Calculated properties

## N4Ti3V (Pm-3m, No. 221), calculated at 600 K
DFT-r2SCAN results
median mean free path of heat-carrying phonons: 95 nm
median group speed of heat-conducting phonon modes: 5.3 km/s
thermal-conductivity-weighted median phonon lifetime: 15 ps

## In3GaSn2 (Cmmm)
DFT-r2SCAN results
shear modulus G: 9.0 GPa
Young's modulus: 25.1 GPa
Poisson ratio (ν): 0.40
crystallographic density D_x: 6.75 g/cm³
bulk modulus −V(∂P/∂V): 42.2 GPa
universal anisotropy index A^U: 1.1

## La2Ni2O5 (C2/c, No. 15)
r2SCAN+U results
bulk modulus K: 136 GPa

## FeGeOS (P212121)
DFT-r2SCAN results
bulk modulus K: 48 GPa